Calculated properties

At the LDA level, InBSeF4 (space group F-43m, #216) shows a volume of the conventional unit cell of 351.8 Å³, a number of atoms in the cell of 28 and a volume per atom of 12.56 Å³. According to PBEsol, Sr2HfTiO6 (space group I4/m) has a unit cell volume of 252.2 Å³ and a number of formula units Z of 2. According to LDA, Rb2PdSe2 (space group Immm, #71) has a volume of the unit cell (10 atoms) of 273.3 Å³. At the r2SCAN level, GeSi2N4 (space group Pnma, #62) shows a unit cell volume of 295.7 Å³, a number of atoms in the cell of 28 and a volume per atom of 10.56 Å³. At the HSE06 level, RhCu3Al6 (space group P3m1, #156) shows a unit cell volume (10 atoms) of 149.5 Å³ and a volume per atom of 14.95 Å³. At the PBEsol level, Ti3Nb2Cr2 (space group C2/m, #12) shows a cell volume (Z = 2) of 211.2 Å³. At the PET-OMat-S (machine-learned potential) level, BaNi3 (space group R-3m, #166) shows a unit cell volume (hexagonal axes, 12 atoms) of 236.0 Å³ and a volume per atom of 19.67 Å³. At the PBEsol level, Cd2SeTe (space group P3m1, #156) shows a unit cell volume of 124.7 Å³, a number of formula units Z of 1 and a volume per atom of 31.17 Å³. At the HSE06 level, Cs3H2F (space group Cmcm) shows a cell volume V of 736.1 Å³ and a number of atoms in the cell of 24. According to SevenNet-l3i5 (machine-learned potential), HfTaTi6Si8 (space group Pmm2) has a unit cell volume (Z = 1) of 244.5 Å³. At the MACE-MPA-0 (machine-learned potential) level, Hf2TaC2N (space group P-3m1, #164) shows a cell volume of 70.10 Å³, a number of atoms in the cell of 6 and a volume per atom of 11.68 Å³. At the r²SCANh level, Be2Sn2SbP3 (space group C2) shows a cell volume V (16 atoms) of 345.3 Å³ and a volume per atom of 21.58 Å³. According to PBEsol, RbHg2ScTe4 (space group I222, #23) has a cell volume V of 589.7 Å³ and a number of formula units Z of 2. At the r2SCAN level, BaPd2Zn (space group Pmmn, #59) shows a unit cell volume of 187.8 Å³ and a number of formula units Z of 2. According to r²SCAN+rVV10, Sr2Pd2Ge (space group Fdd2, #43) has a unit cell volume (40 atoms) of 940.4 Å³. At the PBEsol level, Sn6Ge5Si (space group P3m1, #156) shows a cell volume (12 atoms) of 338.9 Å³.